Computed values

Within DFT-r2SCAN, cesium manganese iron antimonide (CsMnFeSb2) (No. 65) is found to have a total magnetic moment per formula unit of 0.00 μB.

Within DFT-PBE, vanadium cobalt phosphide (VCoP) (No. 62) is found to have a total magnetic moment per formula unit of 0.29 μB.

Ca2U3O4Cl14 (No. 2) was studied in r2SCAN+rVV10, where its total magnetic moment per formula unit equals 0.00 μB.

the Mn-Co-Pt compound Mn2Co5Pt (No. 99) was studied in DFT-r2SCAN (remark: doubtful: it relaxed to a cell whose proportions differ from the given one's by over 8%; another spin order may be lower), where its total magnetic moment per formula unit equals 17.12 μB.

Within DFT-r2SCAN, TiTa3O8 (P2/m) (remark: another spin order may be lower) is found to have a total magnetic moment per formula unit of 1.01 μB.

Within r2SCAN+rVV10, AgCdAlTe3 (P-4) is found to have a total magnetic moment per formula unit of 0.00 μB.

Within DFT-r2SCAN, lithium iron niobium oxide (LiFe2NbO6) (No. 43) is found to have a total magnetic moment per formula unit of 0.00 μB.

Within DFT-r2SCAN, calcium gadolinium oxide (CaGd4O7) (No. 12) is found to have a total magnetic moment per formula unit of 0.00 μB.

Within DFT-HSE06, molybdenum manganese telluride (MoMn3Te8) (No. 166) (remark: another spin order may be lower) is found to have a total magnetic moment per formula unit of 11.45 μB.

Within r2SCAN+U, barium iron molybdenum oxide (Ba3Fe2MoO9) (No. 164) is found to have a total magnetic moment per formula unit of 0.00 μB.

rock-salt TiN (Fm-3m) was studied in DFT-r2SCAN, where its total magnetic moment per formula unit equals 0.00 μB.

Within PBEsol+SOC, Hf2FeN (P63/mmc) (remark: another spin order may be lower) is found to have a total magnetic moment per formula unit of 0.89 μB.

Co7Pt (Fm-3m) was studied in WC, where its total magnetic moment per formula unit equals 11.99 μB.

Within DFT-r2SCAN, the Th-Pt compound ThPt12 (No. 166) is found to have a total magnetic moment per formula unit of 0.00 μB.

Zn2Mo3O8 (P63mc) was studied in r2SCAN+rVV10, where its total magnetic moment per formula unit equals 0.00 μB.

beta-Li5AlO4 was studied in DFT-r2SCAN, where its total magnetic moment per formula unit equals 0.00 μB.